DFT results

IrBi2 (No. 58) was studied in r2SCAN+rVV10, where its R at λ = 450 nm equals 53 %, its R at λ = 550 nm equals 50 %, its R at λ = 633 nm equals 48 % and its R at λ = 650 nm equals 48 %.
Nb2NiAu (No. 123) was studied in r2SCAN, where its R at λ = 450 nm equals 53 %, its R at λ = 550 nm equals 56 %, its R at λ = 633 nm equals 63 % and its R at λ = 650 nm equals 65 %.
MgPt2In3 (No. 26) was studied in r2SCAN, where its R at λ = 450 nm equals 62 %, its R at λ = 550 nm equals 61 %, its R at λ = 633 nm equals 61 % and its R at λ = 650 nm equals 62 %.
Within r2SCAN, Y3Au4Si2 (C2/m) is found to have a R at λ = 450 nm of 41 %, a R at λ = 550 nm of 53 %, a R at λ = 633 nm of 58 % and a R at λ = 650 nm of 59 %.